Calculated properties

Calculations on a (103) slab of AgHf2 (No. 139) (top layer AgHf2, then AgHf2) with r²SCAN yield a displacement of surface hafnium atoms away from the middle of the slab of -0.04 angstrom and a displacement of surface silver atoms away from the middle of the slab of -0.06 angstrom.
Calculations on Au6Ag (No. 148) with r²SCAN yield a plasma frequency of 8.28 eV, an rms band velocity at the Fermi level of 13.0 ×10⁵ m/s, a ρ_0 × λ of 9.69 ×10⁻¹⁶ Ω m², a ħω_p,min of 7.97 eV, a plasma frequency along the direction where it is highest of 8.85 eV and a resistivity–mean free path product along the best axis of 8.24 ×10⁻¹⁶ Ω m².